When Cr1 Ni3 Pt4 (space group I4/mmm, tetragonal) is calculated with LDA, the magnetic moment per formula unit is 2.95 μB.

When Co3Ir (space group P-6m2) is calculated with r2SCAN, the total spin moment is 6.1 μB per formula unit.

We ran BEEF-vdW on Co1 Ir1 Ru4 (space group P3m1, trigonal) (remark: another spin order may be lower) and found that its magnetic moment is 1.46 μB/formula unit.

We ran rVV10 on MgCu2-type HfMo2 and found that its magnetic moment is 0.00 μB/formula unit.